Within r2SCAN, PuH2CP2O6 in No. 12 is found to have an elastic constant (C11) of 77.0 GPa, an elastic constant (C12) of 22.8 GPa, an elastic constant (C13) of 13.0 GPa, an elastic constant (C22) of 153 GPa, an elastic constant (C23) of 46.4 GPa and an elastic constant (C33) of 84.1 GPa.

Within HSE06, ZnSmCsTe3 in No. 63 (remark: 4f levels left out) is found to have a calculated least direct gap of 2.07 eV, a calculated band gap with spin-orbit coupling of 1.80 eV and a calculated least direct gap with spin-orbit coupling of 1.85 eV.

Within HISS, a freestanding sheet of Pt3MnO8 is found to have an ionization potential of 9.38 eV.

A neutral missing Fe atom in FeTi3S6 in No. 163 (calculated in a cell of 40 atoms) was studied in PBEsol+DMFT, where its largest lasting moment of a d shell in the paramagnet equals 3.024 μB and its largest instantaneous moment of a d shell equals 3.154 μB.